Computed values

| compound | symmetry | theory | remark | result |
|---|---|---|---|---|
| Sr4CrTa3O12 | Im-3m, #229 | r2SCAN+U | - | conventional cell volume (Z = 2) 510.0 Å³ |
| CoNi4Ag3 | Cmmm, #65 | PET-OMat-S (machine-learned potential) | - | volume of the unit cell (16 atoms) 213.4 Å³; volume per atom 13.34 Å³ |
| Ga2AlAsSb2 | P3m1, #156 | PET-OMAD-S (machine-learned potential) | - | volume of the unit cell (Z = 1) 160.7 Å³; volume per atom 26.79 Å³ |
| YScIn2N4 | C2/m, #12 | PBEsol | - | unit cell volume 202.1 Å³; number of atoms in the cell 16; volume per atom 12.63 Å³ |
| CSi7 | P-43m, #215 | LDA | - | volume of the conventional unit cell (8 atoms) 134.0 Å³; volume per atom 16.75 Å³ |
| spinel MgRh2O4 | Fd-3m, #227 | revPBE | - | unit cell volume 660.7 Å³; number of atoms in the cell 56; volume per atom 11.80 Å³ |
| Ce2YCd9 | Immm, #71 | PET-OMat-S (machine-learned potential) | - | volume of the unit cell 582.7 Å³; number of atoms in the cell 24 |
| ordered InTe0.5S0.5 | Ima2, #46 | PET-OMat-S (machine-learned potential) | - | unit cell volume (16 atoms) 490.5 Å³ |
| La2GeBr2 | P-3m1, #164 | r2SCAN+D3(BJ) | - | volume of the conventional unit cell 166.4 Å³; number of atoms in the cell 5 |
| MnB4 | Immm, #71 | PBEsol | - | unit cell volume 71.94 Å³; number of formula units Z 2 |
| CaFe2P2 | I4/mmm, #139 | r2SCAN+rVV10 | - | unit cell volume (Z = 2) 156.7 Å³; volume per atom 15.67 Å³ |
| transjordanite (Ni2P) | - | r2SCAN+D3 | - | cell volume V (Z = 3) 96.30 Å³; volume per atom 10.70 Å³ |
| Ti4CrN4 | I4/m, #87 | HSE06 | doubtful | conventional cell volume (18 atoms) 184.6 Å³ |
| YNb3O9 | Pmc2_1, #26 | r2SCAN | - | volume of the unit cell 341.9 Å³; number of formula units Z 2 |
| Sn3Cd2S5 | R3m, #160 | rev-vdW-DF2 | - | unit cell volume (hexagonal axes) 770.2 Å³; number of formula units Z 3; volume per atom 25.67 Å³ |
| Ga3AlN3Sb | R3m | HSE06 | - | unit cell volume (hexagonal axes, 24 atoms) 356.0 Å³ |
| Ni3Au4 | I4/mmm, #139 | EAM (force field) | - | cell volume 202.7 Å³; number of atoms in the cell 14 |
| Ta2VCr | P4/mmm | MACE-MPA-0 (machine-learned potential) | - | volume of the unit cell (Z = 1) 61.48 Å³; volume per atom 15.37 Å³ |
| Ca2MnOsO6 | P21/c | r2SCAN+U | - | volume of the conventional unit cell 228.2 Å³; number of atoms in the cell 20 |
| Li2TeF6 | P-31c, #163 | PBEsol | - | cell volume 218.6 Å³; number of atoms in the cell 18; volume per atom 12.15 Å³ |
| Nb2CP | P63/mmc | r2SCAN | - | unit cell volume 109.1 Å³; number of formula units Z 2 |
| Pt2Ga3 | P6_3/mmc, #194 | PBEsol | - | conventional cell volume 169.5 Å³; number of atoms in the cell 10 |
| PbSnSe2 | Amm2 | r2SCAN+rVV10 | - | volume of the unit cell 219.9 Å³; number of atoms in the cell 8 |
| zinc-blende GaN | F-43m | PBE | - | conventional cell volume 94.14 Å³; number of atoms in the cell 8; volume per atom 11.77 Å³ |
| ZrRu2C | R-3m, #166 | r2SCAN | - | cell volume (hexagonal axes) 168.6 Å³; number of formula units Z 3 |
| NiSn | P6_3/mmc, #194 | HSE06 | - | cell volume (4 atoms) 67.55 Å³; volume per atom 16.89 Å³ |
| HgNiAs2O7 | C2/c, #15 | PBE+U | - | cell volume V (Z = 4) 662.6 Å³ |
| Ni6SiB | Pmc2_1, #26 | r2SCAN | - | unit cell volume 160.5 Å³; number of atoms in the cell 16 |
| GeSi2O6 | C222 | PBE | - | unit cell volume (18 atoms) 267.3 Å³ |
| Sc2SnSe | Cmcm, #63 | PET-MAD-S 1.6 (machine-learned potential) | - | volume of the unit cell 357.6 Å³; number of formula units Z 4 |
| Ni3AuSn2 | P-3m1, #164 | r2SCAN | - | volume of the conventional unit cell 88.74 Å³; number of atoms in the cell 6 |
| TiPtPb | F-43m | SCAN | - | unit cell volume 242.0 Å³; number of atoms in the cell 12 |